Ca4GeAs in P4/mmm; optB88-vdW; unit cell volume 175.0 Å³; number of formula units Z 1; volume per atom 29.16 Å³
W4NbMo3 in Cm; HSE06; volume of the unit cell (Z = 2) 253.7 Å³
Rb3K4NaBr8 in R-3m; r2SCAN+rVV10; volume of the unit cell (hexagonal axes) 1722 Å³; number of atoms in the cell 48; volume per atom 35.88 Å³
Cd5Mg3S7Te in Cm; PBEsol; cell volume 799.0 Å³; number of atoms in the cell 32
PdCoGeSi in Pm; PET-OMat-S (machine-learned potential); cell volume (Z = 2) 112.3 Å³
HfGe2BiO8 in I-4m2; SevenNet-0 (machine-learned potential); cell volume V 307.8 Å³; number of formula units Z 2; volume per atom 12.82 Å³
Au3Ag4In2 in C2/m; vdW-DF3-opt2; unit cell volume 327.9 Å³; number of formula units Z 2; volume per atom 18.22 Å³
PbTbCuSe3 in Pnma; r²SCAN; volume of the conventional unit cell 586.6 Å³; number of formula units Z 4